DFT results

PBEsol, with HSE06's band energies run on tungsten diselenide (WSe₂) (P-6m2, No. 187), carriers: electrons finished: electron mobility along the highest-mobility axis (full matrix elements) = 840 cm² V⁻¹ s⁻¹, basal-plane electron mobility (tetragonal, trigonal or hexagonal crystal) = 810 cm² V⁻¹ s⁻¹, electron mobility μ_n parallel to c (tetragonal, trigonal or hexagonal symmetry) = 840 cm² V⁻¹ s⁻¹, electron weighted mobility μ_w = 890 cm² V⁻¹ s⁻¹, electron momentum relaxation time = 230 fs, abs(S) at n_e = 10¹⁸ cm⁻³ (same model) = 440 μV/K
r2SCAN meta-GGA run on Ba₂LaRh (P4/nmm, No. 129) finished: density of states at the Fermi energy = 0.64 per eV per atom
SevenNet-0 (machine-learned potential) run on Ta₃Ti₂N₅ (P-6m2, No. 187) finished: mean atomic volume = 10.6 Å³ per atom
r2SCAN meta-GGA run on Nb₁₄MoRu (Cmmm, No. 65), 99Ru Mössbauer effect finished: isomer shift (IS) at the Ru site relative to Ru metal = 0.07 mm/s, Ru quadrupole coupling constant = -0.12 mm/s, ruthenium electric field gradient (V_zz) = -1.53 ×10²¹ V/m², electric field gradient asymmetry η at the ruthenium nucleus = 0.25
GW (G0W0 from r2SCAN) run on Zn₅S₄Te (R3m, No. 160) finished: calculated direct gap E_g,dir = 1.414 eV
r2SCAN+U run on LiIn₂NpCl₆ (C2/m, No. 12) finished: opposite-spin valence band edge below the VBM = 1.04 eV, E_CBM(opposite spin) − E_CBM = 0.03 eV
r2SCAN+rVV10 run on C₉H₁₄Br₄ (P-1, No. 2) finished: formation energy relative to the convex hull = 89 meV atom⁻¹, atomisation energy per atom = 4.11 eV atom⁻¹, crystallographic density D_x = 2.51 g/cc
r2SCAN meta-GGA run on Ba2Pd6SnP (R-3m) finished: mean imaginary part of the interband dielectric function from 800 to 2500 nm = 24
RPA+ on HSE06's orbitals run on diamond-cubic silicon, Fe hopping between interstitial positions, 1+ charge state, unpaired electrons: 3 (remark: The lowest form's or the saddle's largest moves, in the smaller cell and then in HSE06, add up to over 0.8 Å, so HSE06's value is less sure) finished: ΔE_m for three-dimensional migration = 0.64 eV
r2SCAN+rVV10 run on Sr₂IrN (I-42d, No. 122), 193Ir Mössbauer effect finished: isomer shift (IS) at the Ir site relative to Ir metal = 1.86 mm/s
GGA-PBEsol run on K₂ZnO₂ (I4/mmm, No. 139) finished: lowest ω_opt(Γ) (< 0 if imaginary) = 82.61 cm⁻¹, ⟨ε_∞⟩ = 2.938, long-wavelength index of refraction (isotropic average) = 1.714, birefringence n_∥ − n_⊥ relative to the optic axis = 0.120
r2SCAN+rVV10 run on Zr₃TeI₇ (P3m1, No. 156) finished: effective valence band density of states (300 K) = 4.1e+20 cm^-3, energy separation to the next valence band of the same spin = 0.00 eV, energy offset to the valence-band maximum of the other spin channel = 1.13 eV
r2SCAN+rVV10 run on LaY₂As₃ (P-3m1, No. 164) finished: real part of the dielectric function at 633 nm = 8.4, imaginary part of the dielectric function at 633 nm = 9.7
r2SCAN+U run on Ca₂CrNb₂O₈ (P-1, No. 2) finished: mean atomic spin moment of chromium including its induced spin density = 4 μB
r2SCAN meta-GGA run on Mg₃₁Zn₈RuO₄₀ (P4/mmm, No. 123) finished: calculated energy gap = 1.48 eV
DFT-LDA run on CsRbSnI₆ (I-4m2, No. 119) finished: mean atomic volume = 40.3 Å³ per atom